Computed values

| Formula | Symmetry | Case | Theory | Remark | Result |
|---|---|---|---|---|---|
| hexagonal Ba2AuZnSn2 | P-6m2 | - | r²SCAN | - | bandgap calculated with spin–orbit coupling (SOC) 0.00 eV |
| Ca3In2(SeO3)6 | R-3c | - | HSE06 | - | computed bandgap energy 5.27 eV |
| tetragonal AgCuCdGeSe4 | I-4 | - | HSE06+SOC | - | intrinsic thermopower at 600 K -472 μV K⁻¹; intrinsic thermopower at 900 K -303 μV K⁻¹ |
| tetragonal Rb2MnCl5Br | I4mm | - | SevenNet-l3i5 (machine-learned potential) | without LO-TO splitting | top zone-centre optical mode 338 cm⁻¹ |
| NOClF4 | I4cm | - | r2SCAN+rVV10 | - | K/G 3.41; longitudinal acoustic velocity 3.82 km/s; S-wave velocity VS 1.76 km/s; average sound velocity 1.98 km/s; characteristic Debye temperature Θ 246 K; glass limit of κ_lat 0.71 W m-1 K-1 |
| Sr2CaUS6 | P21/c | - | HSE06 | - | computed bandgap energy 2.36 eV |
| tetragonal Y3ScIn12 | P4/mmm | - | r²SCAN | - | smallest indium–indium separation d_min 3.17 Å; dNN(Sc–In) 3.17 Å; dNN(Y–In) 3.24 Å |
| tetragonal CaZnF4 | I4_1/amd | - | r²SCAN | - | shear modulus 15.0 GPa; Young's modulus 42.1 GPa; Poisson's ratio σ 0.40; ρ_calc 3.43 g/cc; incompressibility K 72.1 GPa; elastic anisotropy (universal index) 26 |
| trigonal ZrMoS3Te | P3m1 | - | PBEsol+DMFT | - | largest screened d-shell local moment in the paramagnetic phase 0.470 Bohr magnetons; largest instantaneous d-shell moment m_inst 1.922 Bohr magnetons; quasiparticle mass renormalisation 1.196 |
| rhombohedral MgIrZn2O6 | R3 | neutral point defect H_i, simulation box of 40 atoms | MS-PBEl | - | electronic density of states near the Fermi level (within about 0.4 eV) 0.528 states/eV per atom |
| Ag6SbAsS6 | R3 | - | r²SCAN | - | elastic modulus c11 53.1 GPa; elastic modulus c12 24.4 GPa; elastic modulus c13 27.6 GPa; elastic modulus c33 31.2 GPa; elastic modulus c44 9.4 GPa; elastic modulus c14 -1.4 GPa |
| trigonal AsI3 | P-31m | - | r2SCAN+rVV10 | - | mh* (ab plane) 1.2 mₑ; mh* (∥ c) 1.9 mₑ |